formula & space group & theory & result \\
\hline
TiMnBe & Cmcm & GGA-PBE & unit cell volume (Z = 8) 282.7 Å³ \\
GaNi$_3$ & P6$_3$/mmc, hexagonal & r²SCAN & unit cell volume 88.72 Å³; number of atoms in the cell 8 \\
La3AlO6 & Cm & r²SCAN & unit cell volume (20 atoms) 290.7 Å³; volume per atom 14.53 Å³ \\
Sb$_2$SeTe$_2$ & C2/m, monoclinic & r2SCAN+D3(BJ) & unit cell volume (20 atoms) 619.5 Å³ \\
CdNaP & P4/nmm, tetragonal & r²SCAN & unit cell volume (6 atoms) 132.6 Å³ \\
B$_2$O$_{10}$Pb$_4$S & P2$_1$/c, monoclinic & r2SCAN+rVV10 & unit cell volume (68 atoms) 975.8 Å³ \\
Cs2Pb2Si4O11 & C2 & r²SCAN & unit cell volume 690.1 Å³; number of atoms in the cell 38 \\
C$_{13}$H$_{15}$NO$_5$ & P$\bar{1}$, triclinic & r2SCAN+rVV10 & unit cell volume 569.2 Å³; number of formula units Z 2 \\